Calculated properties

With r2SCAN, we obtain for Ho2OsGe2 [C2/m] a density of 10.90 g/cm³, an energy above competing phases of -4 meV/atom and a states at Fermi level of 0.42 per eV per atom.